| compound | symmetry | functional | remark | result |
|---|---|---|---|---|
| ZnIn2SiN4 | Pna21 | r2SCAN | - | total magnetic moment 0.00 μB per formula unit |
| CoCu6 | R-3 | HISS | another spin order may be lower | total magnetic moment 1.89 μB per formula unit |
| Zr3Se5 | P21 | r²SCAN+rVV10 | - | net moment per formula unit 0.00 μB |
| RuCoNi | I4mm | LAK | doubtful; another spin order may be lower | net magnetic moment 4.07 μB/formula unit |
| NbReS2Se2 | P-6m2 | rev-vdW-DF2 | - | magnetic moment 0.29 μB per formula unit |
| MoTe3 | P21/c | r²SCAN+rVV10 | - | total magnetic moment per formula unit 0.00 μB |
| silver chromium thiophosphate | P2/c | HSE03 | not the ground state | magnetic moment 3.0 μB per formula unit |
| CrRh2Ni9 | P4/mmm | HSE06 | another spin order may be lower | total magnetization per formula unit 13.23 μB |
| CoPd3 | Pm-3m | AM05 | - | M_tot 3.16 μB per formula unit |
| B9C2N9 | Cm | r²SCAN+rVV10 | - | total magnetic moment 0.00 μB/formula unit |
| CoAgZn2 | P4/mmm | r2SCAN | - | magnetic moment 0.00 μB/formula unit |
| MgMnF6 | P-31c | r²SCAN+U | - | total magnetic moment 0.00 μB/formula unit |